First-principles data

Within r²SCAN, trigonal Mo2Zn (P-3m1, no. 164) is found to have a rigidity modulus of 74.4 GPa, an elastic modulus of 200 GPa, a Poisson's ratio σ of 0.34, a density of 9.43 g/cm^3, a bulk modulus of 213 GPa and a universal anisotropy index (5G_V/G_R + K_V/K_R − 6) of 2.3.